According to DFT-r2SCAN, Ti3BiN in Cmcm has a states at the Fermi level of 0.72 per eV per atom.